{"formula": "magnesium boron nitride (Mg3BN3)", "sg": "P6_3/mmc, no. 194", "xc": "r²SCAN", "electron band mass [m_0]": 0.36}
{"formula": "PPtSb", "sg": "P2_13, no. 198", "xc": "GGA-PBE", "heat of formation [eV atom⁻¹]": -0.52}
{"formula": "SnWO4", "sg": "P3121", "xc": "GGA-PBE", "net magnetic moment μ [μB per atom]": 0.00}
{"formula": "zirconium(IV) nitride (Zr3N4)", "sg": "I-43d, no. 220", "experimental value": "Zr3N4 (amorphous): static permittivity = 36 (film, grown by atomic layer deposition)", "xc": "GGA-PBEsol", "low-frequency dielectric constant": 18.8}
{"formula": "Li3IrH4", "sg": "Cmcm", "xc": "r²SCAN", "crystallographic density Dx [g/cm³]": 4.89, "formation energy with respect to competing phases [meV atom⁻¹]": 10, "crystal binding energy relative to isolated atoms [eV atom⁻¹]": 3.13}
{"formula": "CsRb4I5", "sg": "Pmma", "xc": "r²SCAN", "atomic volume [Å3/atom]": 62.0}
{"formula": "GeScV", "sg": "I4/mmm, no. 139", "xc": "r²SCAN", "crystallographic density Dx [g/cm³]": 5.48, "crystal binding energy relative to isolated atoms [eV atom⁻¹]": 4.85, "electronic density of states at the Fermi level N(EF) [per eV per atom]": 0.643}
{"formula": "N2OTi2", "sg": "Cmc2_1, no. 36", "xc": "GGA-PBEsol", "low-frequency dielectric constant": 11.7}
{"formula": "Be2CuGaTe4", "sg": "I-42m, no. 121", "xc": "HSE", "atomic volume [Å3/atom]": 24.9}
{"formula": "hcp silver", "case": "(0001) in-plane biaxial strain of -0.5%", "xc": "PET-MAD-S 1.6 (machine-learned potential)", "frequency of the lowest Γ-point optical mode (negative values denote imaginary frequencies) [1/cm]": 65.86}
{"formula": "CoCs2O2", "sg": "I4/mmm, no. 139", "xc": "r2SCAN+rVV10", "max. atomic moment [Bohr magnetons]": 2.20, "spontaneous magnetization [T]": 0.00, "energy of the lowest non-ferromagnetic order relative to the ferromagnetic state [meV per magnetic atom]": -1}
{"formula": "CsMgO4V", "sg": "R3, no. 146", "xc": "r2SCAN+rVV10", "crystallographic density Dx [g/cm³]": 3.29, "crystal binding energy relative to isolated atoms [eV atom⁻¹]": 5.40}